First-principles data

An interstitial H atom in monoclinic Rb2NaAl6F21 (No. 5) was studied in r²SCAN with HSE06 band edges (remark: By its imaginary polar vibration the perfect crystal would distort at 0 K, and these numbers are for the undistorted form), where its E(+/0) - E_VBM equals 6.84 eV, its donor ionization energy (+/0) equals 2.72 eV, its acceptor ionization energy (0/-) equals 6.91 eV and its E_CBM - E(0/-) equals 2.66 eV.
Within r²SCAN+rVV10, rhombohedral NaBiS2 (No. 166) is found to have a mass density of 5.26 g/cc, a decomposition energy (negative if stable) of -96 meV atom⁻¹ and a cohesive energy Ec of 3.34 eV per atom.
Within DFT (r2SCAN), the tetragonal VZn2 (001) surface (No. 139) is found to have an electron work function of 4.4 eV.
monoclinic ilvaite CaFe3Si2O8(OH) was studied in r²SCAN+U, where its magnetic transition temperature (MFA) equals 318 K, its ΘCW equals -0.38 K, its bandwidth of spin-wave excitations equals 55 meV and its maximum magnon propagation speed equals 3.8 km s⁻¹. When CaFe3Si2O8(OH) (ilvaite) is measured, the Curie-Weiss temperature is -300 K.
cubic InAl3Sb4 (No. 215) was studied in GW (G₀W₀@r²SCAN), where its calculated band gap Eg equals 1.7 eV.
monoclinic TiV2C3 (No. 12) was studied in DFT (r2SCAN), where its C46 equals 19.2 GPa.
a monoclinic Te2O5(001)/InSe(0001) (P-6m2) junction was studied in r²SCAN+rVV10, where its interfacial work of separation equals 0.21 J m⁻² and its minimum atom–atom distance between film and substrate equals 3.05 Å.
Within r²SCAN+rVV10, BaCdSb2 (I4/mmm) is found to have a minimum cadmium–antimony bond distance d_min of 2.93 Å, a first-neighbor distance r(Sb–Sb) of 3.22 Å and a minimum barium–antimony bond distance d_min of 3.57 Å.
rhombohedral Ga4AlN2P3 (No. 160) (at 10 GPa) was studied in DFT (r2SCAN), where its a equals 3.479 Å, its c lattice constant equals 43.32 Å, its mass density equals 4.681 g/cc, its mean nearest-neighbour (NN) spacing equals 2.086 Å and its average of the 4 shortest interatomic distances from the P site equals 2.229 Å.
Within r²SCAN with HSE06 band edges, a Li substitutional on Ca in orthorhombic SrCa(CO3)2 (No. 26) (remark: further charges may be stable) is found to have a full width at half maximum of the emission band at 300 K for electron capture at charge 0 of 0.74 eV.
monoclinic NaZn3F7 (No. 15) was studied in DFT (r2SCAN), where its conduction-band effective mass at 12° from [10−1] equals 0.49 m_0, its electron mass parallel to the b-axis equals 0.52 m_0 and its conduction-band effective mass at 22° from [101] equals 0.55 m_0.
cubic SrMn7O12 (-3% biaxial strain in the (001) plane, other dimensions held) was studied in DFT (r2SCAN) (remark: doubtful: two programs disagree under PBEsol), where its net magnetization equals 1.4 μB per atom.
Within r²SCAN+rVV10 and r²SCAN, orthorhombic SrAu2SiSe4 (No. 23) is found to have a C44 of 6.6 GPa, a C55 of 15.8 GPa and a C66 of 8.5 GPa.
Within G0W0 with spin-orbit coupling, rhombohedral ZnGaSbTe (No. 160) is found to have a calculated band gap Eg of 1.2 eV.
Within r²SCAN+U, orthorhombic Rb2CuF4 (No. 64) is found to have a heat of formation of -2.6 eV per atom.
Within DFT-PBEsol, hexagonal Mg5In (No. 189) is found to have a heat of formation of -0.1 eV per atom.
Within DFT (LDA), a neutral Ir vacancy (site 1 of 2) in tetragonal ZrTaIr6 (No. 123) (32-atom cell, from the pure elements) is found to have an energy of formation of 3.3 eV.
SiTe (R3m) was studied in optB86b-vdW, where its calculated band gap Eg equals 0.0 eV. When SiTe (amorphous) is measured, the optical gap is 1.24 eV (mobility edge to mobility edge transition, pump-probe reflectivity).
Within DFT (r2SCAN), hexagonal LuAgSi (No. 189) is found to have a bulk modulus B of 102 GPa.
monoclinic KAgY2Br8 (No. 10) was studied in r²SCAN+rVV10, where its V/N equals 33 A^3/atom.
monoclinic Rb3Ta2AsS11 (No. 9) was studied in r²SCAN+rVV10, where its mean Bader charge on rubidium atoms equals 0.84 e, its mean Bader charge on tantalum atoms equals 2.10 e, its mean Bader charge on arsenic atoms equals 0.77 e and its mean Bader charge on sulfur atoms equals -0.68 e.
triclinic C16H18CuN4O12 (No. 2) was studied in hybrid DFT (HSE06), where its calculated band gap Eg equals 3.3 eV.
Within DFT (LDA), triclinic ScSeCl7 (No. 1) is found to have a calculated band gap Eg of 2.7 eV.
cubic KSrHfWO6 (No. 216) was studied in r²SCAN+rVV10, where its heat of formation equals -3.0 eV per atom.
Within HSE12, hexagonal ReIr3 (No. 194) is found to have a calculated band gap Eg of 0.0 eV.
Within r²SCAN and r²SCAN+rVV10, Sr4As2O (I4/mmm) is found to have an ε(0) of 31.
Within r²SCAN+rVV10, triclinic Pd(AsF6)Br (No. 1) is found to have an energy above the convex hull of 92 meV atom⁻¹, a cohesive energy Ec of 3.34 eV per atom and a mass density of 4.51 g/cc.
triclinic Li2Ca2Si5O13 (No. 2) was studied in DFT (r2SCAN), where its K/G equals 1.71, its speed of longitudinal sound waves equals 7.28 km s⁻¹, its transverse acoustic velocity equals 4.17 km s⁻¹, its average speed of sound equals 4.64 km s⁻¹, its Debye temp. equals 600 K and its minimum lattice thermal conductivity κ_min equals 1.6 W m⁻¹ K⁻¹.
Within DFT (r2SCAN), Y3ZrO6 (R-3) (remark: has imaginary modes) is found to have an ε∞ of 6.61, a n of 2.57, an optical anisotropy Δn of 0.896, a normal-incidence reflectance below the band gap of 0.194, an electronic polarizability of 22.5 Å³ per formula unit and a maximum polar-mode LO frequency ωLO of 608 1/cm.
orthorhombic Cd2AsCl (No. 51) was studied in r²SCAN+rVV10, where its effective mass of holes in the c direction equals 0.23 m_0, its mh* along b equals 2.1 m_0 and its m*h,a equals 2.9 m_0.
Within DFT (r2SCAN), orthorhombic AgCuZrS3 (No. 62) is found to have a minimum copper–sulfur bond distance d_min of 2.29 Å, a minimum silver–sulfur bond distance d_min of 2.46 Å and a minimum zirconium–sulfur bond distance d_min of 2.51 Å.
orthorhombic HgCdOSe (No. 29) was studied in r²SCAN+SOC (remark: The undoped crystal's own electrons and holes change the coefficient by 10 μV/K or more up to 10²⁰ per cm³ at 300 K, up to 10²¹ at 600 K and up to 10²¹ at 900 K, and the second set's often at heavier doping and lower temperature too. Those values, of which some even have their sign reversed, hang on the overlap, and on giving electrons and holes the same relaxation time. r2SCAN can close a real gap. HSE06 gives these bands a gap of 0.16 eV), where its σcc/τ at zero doping and T = 300 K equals 2.2 ×10¹⁸ per Ω m s, its σcc/τ at zero doping and T = 600 K equals 4.3 ×10¹⁸ per Ω m s and its σcc/τ at zero doping and T = 900 K equals 6.8 ×10¹⁸ per Ω m s.